Rb2SnBr2F4 [I4/mmm]
functional: DFT-HSE06
calculated minimum direct band gap: 4.93 eV
calculated band-gap energy (incl. SOC): 4.79 eV
calculated direct gap Eg,dir with spin-orbit coupling included: 4.79 eV

rock-salt MgSe [Fm-3m]
functional: DFT-HSE06
calculated minimum direct band gap: 3.52 eV
calculated band-gap energy (incl. SOC): 2.51 eV
lab value: MgSe (zinc blende, F-43m): band gap 4.05 eV (300 K)